Au1 Pd2 Te6 in P-31m, +1.2% biaxial strain in the (0001) plane | vdW-DF | density of states within about 0.2 eV of the Fermi level 0.535 states/eV per atom
La1 O2 Te1 Y1 in I4mm | B3PW91 | computed band gap 2.7 eV
amorphous Zr0.6Ti0.4O2 on 4H-SiC | r2SCAN with hybrid band edges (remark: a learned potential made the glass; this method failed a lab check: barrier for electrons) | electron barrier -0.163 eV
LaYSb in P4/nmm | r2SCAN+rVV10 (remark: metallic, and in good metals electrons carry most of the heat) | bulk over shear modulus 1.95 | longitudinal sound speed 4.06 km/s | transverse sound speed 2.24 km/s | mean sound speed 2.49 km/s | Debye temperature 236 K | minimum lattice thermal conductivity 0.48 W/(m K)
Al1 Co1 Cu1 Ni1 in Pmmm | optB88-vdW | density of states within about 0.4 eV of the Fermi level 0.853 states/eV per atom | spin polarisation near the Fermi level -34.86 % | largest spin moment on one atom 0.696 μB
zinc tin diarsenide in P-4m2 | r2SCAN+rVV10 | vibrational free energy (50 K) 29 meV/atom | vibrational free energy (100 K) 24 meV/atom | vibrational free energy (298 K) -31 meV/atom | vibrational free energy (600 K) -173 meV/atom | vibrational free energy (1000 K) -422 meV/atom
amorphous SnInSiOx (Sn:In:Si = 40:36:24) | r2SCAN+rVV10 (remark: a learned potential made the glass) | Cahill-Pohl minimum thermal conductivity at 300 K 0.92 W/(m K) | Cahill-Pohl minimum thermal conductivity at high temperature 1.0 W/(m K) | longitudinal speed of sound 4.97 km/s | transverse speed of sound 2.57 km/s
BSeF in R3m | r2SCAN+rVV10 | isochoric specific heat at 298 K 0.509 J/(g K)
Al12 Sr1 in I4/mmm, (310)-oriented surface | DFT (r2SCAN) | work function 4.0 eV
Au1 Cu3 Pd1 in Cm, at 12 GPa | DFT (r2SCAN) | longest distance from Au to its first shell of neighbours 2.700 Å | change in volume -6.042 %
As2 Ba1 O11 Ta2 in R-3m | DFT (r2SCAN) | formation energy -2.5 eV/atom
Cr3Si-type Mo3Al, at 600 K | DFT (r2SCAN) | cubic forces at classical thermal displacements percent of harmonic 13 | four phonon percent of heat carrying phonons scattering 4 | tunnelling percent of conductivity 1